Simulation summary

At the r²SCAN level, TiPbO3 in Imma shows an E_f of -2.45 eV/atom. Experiment gives TiPbO3 (distorted CaTiO3 type, P4mm) a formation enthalpy of -286.5 kcal/mol (298 K).

At the r²SCAN+rVV10 level, Pu2CdTl3S6 in C2/m shows an E_f of -1.20 eV/atom.

At the r²SCAN level, Ti3Cr2 in I4/mmm shows an E_f of 0.21 eV/atom.

At the r²SCAN level, TiZrSc14 in Amm2 shows an E_f of 0.02 eV/atom.

According to r²SCAN, Cu2Zn3(SO4)2(OH)6·4H2O in P-1 has an E_f of -1.22 eV/atom.

At the LDA level, CdNa2GeO4 in I-4 (remark: doubtful: it includes the strain energy of another functional's geometry) shows an E_f of -1.81 eV/atom.

According to rev-vdW-DF2, TaSn3S8 in P-3m1 has an E_f of -0.64 eV/atom.

According to r²SCAN+U, Mo5Cr2LuO12 in P1 has an E_f of -2.25 eV/atom.